First-principles data

formula, space group, method, result
In3Zr, I4/mmm, DFT-r2SCAN, nearest neighbours (In–In) 3.06 Å; nearest neighbours (Zr–In) 3.06 Å
Al16Rh7Sc6, Fm-3m, DFT-r2SCAN, nearest neighbours (Rh–Al) 2.51 Å; nearest neighbours (Sc–Al) 2.95 Å
Ba2GeSi2, C2/m, DFT-r2SCAN, nearest neighbours (Si–Si) 2.34 Å; nearest neighbours (Ge–Si) 2.46 Å; nearest neighbours (Ba–Si) 3.24 Å; nearest neighbours (Ba–Ge) 3.37 Å
Ga7Te10, R32, r²SCAN+rVV10, nearest neighbours (Ga–Ga) 2.47 Å; nearest neighbours (Ga–Te) 2.56 Å